Computed values

formula	space group	functional	result
triclinic C8H10CoN4O6S2	P-1, no. 2	r²SCAN+rVV10	stiffness coefficient c11 66.4 GPa; stiffness coefficient c12 33.4 GPa; stiffness coefficient c13 22.0 GPa; stiffness coefficient c22 41.8 GPa; stiffness coefficient c23 30.2 GPa; stiffness coefficient c33 63.3 GPa
orthorhombic NiPdTe	Pnma, no. 62	r²SCAN	Te 5p electron count per atom (filled states) 4.2; Te 5p-band center vs. EF (occupied states) -5.11 eV
orthorhombic RbGdMnSe3	Cmcm, no. 63	HSE	calculated band gap Eg 2.91 eV
monoclinic chromium tantalate	P2/c, no. 13	r²SCAN	maximum local magnetic moment 2.42 μB; magnetization 0.00 T; energy of the lowest non-ferromagnetic order relative to the ferromagnetic state -3 meV per magnetic atom